First-principles data

ScHf2Co9 (R-3m, rhombohedral) by r2SCAN -> Hf quadrupolar coupling constant CQ (absolute value) 596 MHz, highest ν_NQR(Hf) 128 MHz
GaAl3P4 (P-43m, cubic) by r2SCAN + SOC -> undoped electrical conductivity over relaxation time at 900 K 9.5e-05 ×10¹⁸ per Ω m s